DFT results

Calculations on rhombohedral RbIBr₂ (space group No. 166) with r2SCAN meta-GGA yield a lowest Γ-point phonon frequency excluding acoustic modes (imaginary reported as negative) of 47.65 cm^-1, an average high-frequency dielectric constant of 2.659, a long-wavelength index of refraction (isotropic average) of 1.631 and a birefringence Δn (ne − no) of 0.559. Calculations on tetragonal Eu₂MoO₄(AsO₄) (space group No. 82) with r2SCAN meta-GGA yield a shortest As–O distance of 1.70 Å, a shortest Mo–O distance of 1.78 Å and a shortest Eu–O distance of 2.45 Å. With r2SCAN+rVV10, we obtain for Pd3AuBi8 (space group R-3) a shortest Pd–Bi distance of 2.77 Å and a shortest Au–Bi distance of 2.87 Å. Calculations on cubic PdGaSi (space group No. 216) with r2SCAN meta-GGA yield an E_f of -0.3 eV atom⁻¹. With r2SCAN meta-GGA, we obtain for a-Ti–B (70 at.% Ti and 30 at.% B) (remark: a learned potential made the glass; not converged) an absolute thermoelectric power at room temperature of 0.9 uV/K. Calculations on 2H-CrS2 (space group P63/mmc) with r2SCAN+rVV10 and PBEsol+U yield a vibrational frequency with the highest IR intensity of 399 cm^-1, an integrated molar absorption coefficient of the strongest IR band of 260 km/mol, a total integrated IR intensity of 262 km/mol and a frequency of the highest polar LO mode of 460 cm^-1. With r2SCAN meta-GGA, we obtain for orthorhombic Y₂Ga₃Al (space group No. 69) a main component Vzz of the EFG tensor at Al of 0.69 ×10²¹ V/m², an asymmetry parameter of the electric field gradient at Al of 0.13, an absolute value of eQV_zz/h at the aluminum nucleus of 2.46 MHz and a highest Al NQR frequency of 0.736 MHz. When Ni2MnGa (Fm-3m) is measured, the bulk modulus is 146 GPa (L2_1). With r2SCAN meta-GGA, we obtain for austenitic Ni₂MnGa a volume dependence of the magnetic moment, ∂ln m/∂ln V of 0.73 and an inverse volume compressibility of 163 GPa.